Computed values

Q: What does r2SCAN give for Ti22W78 amorphous alloy (remark: a learned potential made the glass; some cells are partly ordered)?
A: The Kubo-Greenwood resistivity at 300 K is 147 μΩ cm.

Task: estimate the r2SCAN result for Al45Ca55 amorphous alloy (remark: a learned potential made the glass).
Answer: Kubo-Greenwood resistivity at 300 K 252 μΩ cm